Simulation summary

With r2SCAN, we obtain for Ba₁₂PdAu₆ (space group R3̄, no. 148) a cell volume (hexagonal axes) of 2485 Å³ and a number of atoms in the cell of 57. Calculations on Ca₂OTe (space group P4/nmm, no. 129) with r2SCAN+D4 yield a conventional cell volume (8 atoms) of 181.7 Å³ and a volume per atom of 22.71 Å³. With optB88-vdW, we obtain for fcc aluminum a unit cell volume of 66.56 Å³ and a number of atoms in the cell of 4. With r2SCAN+U, we obtain for Cs2BeVF6 (space group Pmc21) a unit cell volume of 377.2 Å³ and a number of formula units Z of 2. With r2SCAN+rVV10, we obtain for KNaLi2(SO4)2 (space group P-3m1) a volume of the unit cell (14 atoms) of 189.0 Å³ and a volume per atom of 13.50 Å³. With PET-MAD-S 1.6 (machine-learned potential), we obtain for Zr₂Ir (space group I4/mcm, no. 140) a cell volume V of 244.0 Å³, a number of formula units Z of 4 and a volume per atom of 20.34 Å³. With PBE, we obtain for AuLi₅Cl₆ (space group R3, no. 146) a unit cell volume (hexagonal axes, Z = 3) of 787.4 Å³ and a volume per atom of 21.87 Å³. Calculations on Tl₃PbAl₇O₁₃ (space group R3c, no. 161) with r2SCAN yield a cell volume (hexagonal axes, 144 atoms) of 2292 Å³. Calculations on MgGaCH (space group P4/mmm, no. 123) with SevenNet-l3i5 (machine-learned potential) yield a volume of the unit cell (4 atoms) of 42.56 Å³. With PBEsol, we obtain for Nb₃Ru₅Ni₄ (space group Pmmm, no. 47) a volume of the unit cell (Z = 1) of 158.9 Å³. With r2SCAN+rVV10, we obtain for TlAgS₃ (space group Pnma, no. 62) a cell volume V (Z = 4) of 475.2 Å³ and a volume per atom of 23.76 Å³. With PET-OMat-S (machine-learned potential), we obtain for P₂TeO₈ (space group Pnnm, no. 58) a cell volume V of 283.6 Å³, a number of formula units Z of 2 and a volume per atom of 12.89 Å³.